First-principles data

Q: What does r2SCAN+rVV10 give for NbSe$_5$ [Cmcm]?
A: The calculated band gap E$_g$ is 0.00 eV.